* Sn₀.₅Ge₀.₃Zn₀.₂O₁.₈ glass: r2SCAN+rVV10 (remark: a learned potential made the glass) vibrational entropy at 300 K 2.36 k_B per atom, zero-point energy 70.6 meV/atom
* Ti₀.₆₂Nb₀.₂₃La₀.₁Zr₀.₀₅O₂.₀₆ glass: r2SCAN+rVV10 (remark: a learned potential made the glass) vibrational entropy at 300 K 2.21 k_B per atom, zero-point energy 72.0 meV/atom
* Ti₀.₄₂Te₀.₅₈Ox glass: r2SCAN+rVV10 (remark: a learned potential made the glass) vibrational entropy at 300 K 2.55 k_B per atom, zero-point energy 67.1 meV/atom
* Ge₀.₄₄Te₀.₃₅Ag₀.₂₁ glass: r2SCAN+rVV10 (remark: a learned potential made the glass) vibrational entropy at 300 K 5.41 k_B per atom, zero-point energy 21.5 meV/atom